Computed values

gadolinium cuprate in I4/mmm
functional: DFT-r2SCAN
incompressibility: 157 GPa

Hf$_{2}$O in Pnnm
functional: r²SCAN+SOC
volume: 15.2 Å3/atom